Calculations on IrSr2 (space group Fm-3m, no. 225) with PBEsol yield a conventional cell volume of 362.0 Å³, a number of atoms in the cell of 12 and a volume per atom of 30.17 Å³.

With r2SCAN, we obtain for ZnCo2Sc5 (space group I4/mcm, no. 140) a conventional cell volume of 599.7 Å³ and a number of formula units Z of 4.

Calculations on NiCoRu2Si8 (space group C2/m, no. 12) with PBEsol yield a unit cell volume (Z = 2) of 330.4 Å³ and a volume per atom of 13.77 Å³.

Calculations on SnLiBr3 (space group Cmc2_1, no. 36) with LDA yield a conventional cell volume (20 atoms) of 589.3 Å³.

Calculations on CsKMgSe2 (space group P-4m2) with r2SCAN yield a unit-cell volume (5 atoms) of 171.3 Å³ and a volume per atom of 34.26 Å³.

With PBEsol, we obtain for AlGaIn2O6 (space group R3, no. 146) a cell volume V (hexagonal axes) of 324.6 Å³ and a number of formula units Z of 3.

With PBE, we obtain for Ti (titanium) (space group Im-3m, no. 229) a cell volume (2 atoms) of 34.55 Å³ and a volume per atom of 17.27 Å³.

With PBE, we obtain for Ru3CoSi8 (space group Cmmm, no. 65) a volume of the unit cell of 344.3 Å³ and a number of formula units Z of 2.

Calculations on BiSbTe3 (space group P2/m, no. 10) with SevenNet-l3i5+D3(BJ) (machine-learned potential) yield a cell volume V (10 atoms) of 325.0 Å³.

Calculations on PbLuO2F (space group P21/c) with r2SCAN+rVV10 yield a cell volume of 317.2 Å³ and a number of atoms in the cell of 20.

Calculations on K2TeI4 (space group I4/mmm) with PBEsol yield a unit cell volume (Z = 2) of 601.6 Å³.

Calculations on EuB2O3F2 (space group Pnma, no. 62) with r2SCAN yield a unit cell volume (Z = 4) of 312.3 Å³.

Calculations on Ru2CaO6 (space group P-31m, no. 162) with r2SCAN yield a unit-cell volume (9 atoms) of 113.9 Å³.

With TPSS, we obtain for PbKF3 (space group Pm-3m, no. 221) a unit cell volume of 112.4 Å³ and a number of formula units Z of 1.

With PET-OMat-S (machine-learned potential), we obtain for CoIr2Hf4 (space group R-3m, no. 166) a cell volume V (hexagonal axes, Z = 3) of 396.0 Å³.

With PBEsol, we obtain for AuAsF4 (space group Cmmm, no. 65) a unit cell volume (Z = 2) of 196.3 Å³.

Calculations on Nb3B2 (space group P4/mbm, no. 127) with r2SCAN yield a conventional cell volume (Z = 2) of 126.9 Å³.

With PBEsol, we obtain for HfTiZnIn (space group P4mm) a volume of the unit cell (4 atoms) of 71.42 Å³ and a volume per atom of 17.86 Å³.

Calculations on InTlCu2Se4 (space group I-4, no. 82) with PBEsol yield a volume of the unit cell (Z = 2) of 394.4 Å³.

Calculations on HfTiO4 (hafnium titanate) (space group I-4m2, no. 119) with PBE yield a cell volume of 153.9 Å³ and a number of atoms in the cell of 12.

Calculations on AlAgSSe (space group Cc, no. 9) with PBEsol yield a unit cell volume of 357.0 Å³ and a number of formula units Z of 4.

Calculations on AgCNS (space group Pnnm, no. 58) with HSE06 yield a unit cell volume (Z = 4) of 347.6 Å³.

With r2SCAN+U+rVV10, we obtain for KCuMnCl6 (space group C2) a unit cell volume of 464.4 Å³ and a number of formula units Z of 2.

Calculations on Sn2Ag2Ba (space group Fmmm, no. 69) with r2SCAN yield a unit cell volume of 540.7 Å³ and a number of atoms in the cell of 20.